compound  symmetry  case  functional  remark  result
monoclinic Al2 Au2 Cu3  No. 12  -  r2SCAN  -  Re(ε) at 633 nm -10; imaginary relative permittivity (2nk) at 633 nm 17
BeCdSi2As4  I-4  temperature: 600, bands: hse06, carriers: holes, doping: 19  strained cells' stresses (r2SCAN)  -  longitudinal modulus used as AMSET input 136 GPa
CS14  R-3m  +1.5% biaxial strain in the (0001) plane  r2SCAN  -  calculated band gap 2.7 eV
orthorhombic Au1 Ba1 Si3 Y1  No. 69  -  r2SCAN  -  average partial charge on barium by Bader partitioning 1.18 e; average partial charge on yttrium by Bader partitioning 1.75 e; average partial charge on gold by Bader partitioning -1.63 e; average partial charge on silicon by Bader partitioning -0.43 e
YAu2Al4Si  P4/nmm  -  r2SCAN  -  Vzz at the Y nucleus 5.21 ×10²¹ V/m²; (Vxx − Vyy)/Vzz at the Y site 0.00; Vzz at the Al nucleus 1.26 ×10²¹ V/m²; (Vxx − Vyy)/Vzz at the Al site 0.37; absolute value of eQV_zz/h at the aluminum nucleus 4.47 MHz; highest zero-field quadrupole resonance frequency of the Al nuclei 1.31 MHz
tetragonal Mg1 P1 Pd5  No. 123  -  r2SCAN  metallic, and in good metals electrons carry most of the heat  electron thermal conductivity ke at 300 K (WF law) 66 W m-1 K-1; bulk-to-shear modulus ratio 2.61; compressional wave velocity 5.11 km/s; transverse sound velocity 2.57 km/s; mean sound speed 2.88 km/s; Debye temperature 348 K; theoretical minimum κL 0.93 W m-1 K-1
TaIr₃(111)/K₂Pt(111)  -  -  r2SCAN+rVV10  this method failed a lab check: work of separation  work of separation W_sep 1.87 J m⁻²
La2PtCuSi4  Amm2  -  r2SCAN  -  stiffness coefficient c44 72.2 GPa; stiffness coefficient c55 78.5 GPa; stiffness coefficient c66 64.0 GPa
rhombohedral magnesium telluride  No. 160  absolute temperature 300 K  r2SCAN+rVV10  -  third-order anharmonic force in classically sampled thermal configurations as a percent of the harmonic force 23; four-phonon percentage of the total scattering rate of heat-carrying phonons 20; percentage contribution of tunneling to thermal conductivity 1
orthorhombic Al1 As2 Na3  No. 72  -  r2SCAN with spin–orbit coupling  -  intrinsic electrical conductivity divided by the relaxation time at 900 K 0.0011 ×10¹⁸ per Ω m s
orthorhombic Al4 Au3 Si2 Y2  No. 65  -  r2SCAN  -  average partial charge on yttrium by Bader partitioning 1.73 e; average partial charge on gold by Bader partitioning -3.21 e; average partial charge on aluminum by Bader partitioning 1.85 e; average partial charge on silicon by Bader partitioning -0.62 e
monoclinic Ag1 As1 O6 V1  No. 15  -  r2SCAN  -  m*_DOS (electrons) 2.6 m_0; effective conduction band density of states (300 K) 1.1e+20 per cm³; energy distance to the next-lowest conduction band with the same spin orientation 0.01 eV; hole eff. mass 2.4 m_0; hole density-of-states effective mass 6.9 m_0; 300 K effective density of valence-band states NV 4.5e+20 per cm³